With DFT (r2SCAN), we obtain for YScIrO6 (P-31c) (at 600 K) a cubic forces at classical thermal displacements percent of harmonic of 22, a four phonon percent of heat carrying phonons scattering of 8 and a tunnelling percent of conductivity of 12.
With DFT (r2SCAN), we obtain for Bi2FeO6 (No. 150) a volume of 13 Å³/atom.
With DFT (r2SCAN), we obtain for the (0001) surface of Nb3GaC2 (P63/mmc) (slab: large) an adsorption energy of O by r2SCAN of -2.325 eV.
Calculations on Mg(0001)/NiAl(110) with r²SCAN+rVV10 yield a work of separation of 2.00 J/m², a shortest distance across of 2.49 Å and a contact potential of -1.02 eV.